According to r²SCAN+rVV10, Ba2Pt2Al (R-3m) has an ε<sub>2</sub> at 3 eV excluding the intraband (Drude) term of 8.8 and an ε<sub>2</sub> at 5 eV excluding the intraband (Drude) term of 4.3.